Q: What does r2SCAN meta-GGA give for HfNb2N3 in P-3m1?
A: The unit-cell volume (6 atoms) is 65.92 Å³ and the volume per atom is 10.99 Å³.

Task: estimate the r2SCAN meta-GGA result for TaCoAs in Pnma.
Answer: unit cell volume 165.4 Å³ and number of atoms in the cell 12

Q: What does SCAN give for alpha-AuTi3 in Pm-3m?
A: The unit cell volume (Z = 1) is 65.72 Å³.

Task: estimate the vdW-DF-cx result for Be5Hf in P6/mmm.
Answer: volume of the conventional unit cell 61.16 Å³ and number of atoms in the cell 6